K2AlP2S7 (No. 12)
functional: r2SCAN+rVV10
average Bader volume of K: 21.7 Å3
average Bader volume of Al: 4.8 Å3
average Bader volume of P: 10.5 Å3
average Bader volume of S: 31.3 Å3

strontianite (SrCO3)
functional: vdW-DF2
isotropic shear modulus: 29.7 GPa
Young's modulus of a randomly oriented polycrystal: 76.4 GPa
isotropic Poisson's ratio: 0.288
C11: 75.5 GPa
C12: 32.3 GPa
C13: 40.5 GPa
expt.: shear modulus 32 GPa (strontianite (aragonite type), single crystal, 298 K, aggregate from single-crystal stiffnesses, Brillouin spectroscopy)

MgTiRhGa (No. 216)
functional: r2SCAN
remark: signs depend on the cell's orientation
piezoelectric modulus d14: -6.3 pC/N

Tb2Ni2Cd (No. 65), (010) slab
functional: the study of adsorption in HSE06+D4 (starting from r2SCAN's structures)
HSE06-D4 adsorption energy of OH: -1.91 eV
E_ads(Cl) from HSE06+D4: -2.76 eV
E_ads(Cl) − E_ads(OH) (HSE06+D4): -0.85 eV

Ce3YN4 (No. 65)
functional: r2SCAN
(ρλ)_max (worst transport axis): 21.7 ×10⁻¹⁶ Ω m²
spin polarization of the current: -56 %

B2 YbRh
functional: r2SCAN
400–700 nm absorption cross section per volume of a sphere in water in the small-particle limit: 25 μm²/μm³
700–1350 nm absorption cross section per volume of a sphere in water in the small-particle limit: 5.6 μm²/μm³

Li2In2SiSe6 (No. 9), indium antisite on the lithium site, site 4a at 0.21 0.3 0.67, in the growth that favours it most
functional: r2SCAN+rVV10 with HSE06 band edges
remark: further charges may be stable
ΔH_f (E_F = E_VBM + E_g/2): 0.62 eV

AuGe2 (No. 58)
functional: r2SCAN
N_5d(E_F) of Au in states/(eV·Au atom): 0.048
N_4s(E_F) of Ge in states/(eV·Ge atom): 0.032
N_4p(E_F) of Ge in states/(eV·Ge atom): 0.31

Ba2TiSe2S2 (No. 139)
functional: r2SCAN with spin–orbit coupling
remark: The undoped crystal's own electrons and holes change the coefficient by 10 μV/K or more up to 10²⁰ per cm³ at 300 K, up to 10²⁰ at 600 K and up to 10²¹ at 900 K, and the second set's often at heavier doping and lower temperature too. Those values, of which some even have their sign reversed, hang on the overlap, and on giving electrons and holes the same relaxation time. r2SCAN can close a real gap. HSE06 gives these bands a gap of 0.36 eV
intrinsic a-axis thermopower at 300 K: -144 μV/K
intrinsic a-axis thermopower at 600 K: -108 μV/K
intrinsic a-axis thermopower at 900 K: -80 μV/K
Seebeck tensor component S_cc at 300 K without doping: 226 μV/K
Seebeck tensor component S_cc at 600 K without doping: 254 μV/K
Seebeck tensor component S_cc at 900 K without doping: 273 μV/K

Na2CaTiO4 (No. 121)
functional: r2SCAN
valence-band separation E_v1 − E_v2: 0.00 eV

MgScNO (No. 123), at 7.5 GPa
functional: HSE06
calculated minimum direct band gap: 1.919 eV

C18H15BrO3 (No. 4)
functional: r2SCAN with spin–orbit coupling
spin-splitting energy ΔE (VB): 0.00 meV
spin-splitting energy ΔE (CB): 0.00 meV

LiBH4 (Ama2)
functional: r2SCAN
c-axis hole mass m_h,c: 1.4 m0
b-axis hole effective mass: 2.0 m0
m_h* along a: 3.7 m0

Ca3Sn2S7 (No. 173)
functional: r2SCAN+rVV10
maximum phonon wavenumber: 397 1/cm
highest LO phonon frequency at Γ: 397 1/cm
average phonon frequency: 199 1/cm
Θ_D from the first moment of the phonon DOS: 382 K
width of the widest forbidden frequency range between phonon bands: 14 1/cm
zero-point vibrational energy (ZPVE): 37.0 meV atom⁻¹

Zr8N2O3 (No. 12), (110) slab, 11.0 Å film
functional: HSE03
calculated electronic band gap: 0.00 eV

YFePoO6 (No. 163)
functional: r2SCAN+U shifted to the HSE06 gap
direct-transition absorption onset at α = 1 × 10⁴ cm⁻¹: 3.02 eV
calculated energy difference ΔE (absorption onset minus band gap): 0.22 eV
direct-transition absorption onset at α = 10 × 10⁴ cm⁻¹: 3.74 eV
direct optical absorption coefficient α at λ = 589 nm: 0.00 per μm
photovoltaic efficiency limit of a 0.5 μm film from direct optical transitions: 4.1 %

LaRuBN (No. 129)
functional: r2SCAN
formation enthalpy: -1.02 eV atom⁻¹

BaMg2Bi2 (No. 164)
functional: r2SCAN
incompressibility: 35 GPa

Sc4Ga3Ge (Pmm2)
functional: r2SCAN
normalized volume derivative of the magnetic moment, (V/M)(dM/dV): 1.32
bulk modulus (K): 86.8 GPa

Ba2ScAuO6 (No. 225)
functional: HSE06+BSE
E_b^exc of the direct-exciton ground state: 0.858 eV

HgCd(CO3)2 (C2/c)
functional: r2SCAN
electron effective mass m_e* at 6° to [101]: 0.42 m0
electron mass parallel to the b-axis: 0.50 m0
electron effective mass m_e* at 21° to [10−1]: 1.1 m0

Pt2Cu (No. 62), (001) slab, 16.2 Å film
functional: PET-OMAD-S (machine-learned potential)
surface energy per unit area: 1.86 J/m2

BaAg3Ga2 (No. 191)
functional: r2SCAN
average Bader charge of Ba: 1.23 e
average Bader charge of Ag: -0.43 e
average Bader charge of Ga: 0.03 e

Cs2BaPbSb2 (No. 26)
functional: r2SCAN+rVV10
m_e*: 0.46 m0

Ti3P4 (Pnma)
functional: r2SCAN
lowest q = 0 optical phonon frequency ν_opt (minus sign if imaginary): 61.10 1/cm

Ru2AlSi (No. 123)
functional: r2SCAN
C11: 469 GPa
C12: 152 GPa
C13: 149 GPa
C33: 437 GPa
C44: 123 GPa
C66: 130 GPa

Pb2OsO5 (No. 71), 189Os Mössbauer spectrum
functional: r2SCAN
isomer shift δ at the Os site referred to the iridium-189 source: -0.42 mm/s

Sc2InO (Cmcm)
functional: r2SCAN
real part of the dielectric constant at a wavelength of 633 nm: 2.2
ε″(633 nm): 17

In2PaI4Cl2 (No. 12)
functional: r2SCAN+rVV10
energy separation to the next valence band of the same spin: 1.38 eV
energy offset to the valence-band maximum of the other spin channel: 1.41 eV

La2Ni2In (No. 65)
functional: r2SCAN
EFG tensor eigenvalue V_zz for La: -3.05 ×10²¹ V/m²
EFG asymmetry parameter η at the La site: 0.89
La quadrupolar coupling constant C_Q (absolute value): 15.2 MHz
maximum lanthanum nuclear quadrupole resonance (NQR) frequency: 2.98 MHz
EFG tensor eigenvalue V_zz for Ni: 6.37 ×10²¹ V/m²
EFG asymmetry parameter η at the Ni site: 0.44

SrAu8Zn4 (No. 139)
functional: r2SCAN
optical reflectivity R at 450 nm: 72 %
optical reflectivity R at 550 nm: 78 %
optical reflectivity R at 633 nm: 79 %
optical reflectivity R at 650 nm: 79 %

NbMoGaC (P63mc), spin-orbit: if heavy
functional: r2SCAN with the coupling to phonons
Sommerfeld constant from r2SCAN with any spin-orbit coupling correction included: 9.45 mJ/(mol K²)